Computed values

V2MoSe6 in C2/m, sheet, 1 layer by PET-OMAD-S (machine-learned potential) (remark: doubtful: it includes the strain energy of another functional's geometry) → formation energy per atom -0.7 eV/atom
tetragonal K₂CuAuCl₆ in #139 by HSE06 → formation energy per atom -1.1 eV/atom
monoclinic Co₂SiP in #14 by r2SCAN → formation energy per atom -0.5 eV/atom
tetragonal Ti₂PtCu₂AuZn₂ in #115 by r2SCAN → formation energy per atom -0.4 eV/atom
orthorhombic Ag₂HgGeSe₂S₂ in #42 by r²SCAN+rVV10 → formation energy per atom -0.2 eV/atom
monoclinic tungsten dioxide (WO₂) in #14 by r²SCAN+U → formation energy per atom -1.8 eV/atom; vs experiment: formation enthalpy -570 kJ/mol (298 K)
cubic MgIrSb in #216 by r2SCAN → formation energy per atom -0.5 eV/atom
orthorhombic Sc₄CoGa₃ in #25 by r2SCAN → formation energy per atom -0.5 eV/atom